Computed values

Compound; Space group; Theory; Conventional cell volume (12 atoms) [Å³]
MoTiTa2S8; Pmm2; optB88-vdW; 230.7